Computed values

[r2SCAN+rVV10] O4PSn2 (#5) (remark: the crystal is unstable): O2 release energy = 6.13 eV per molecule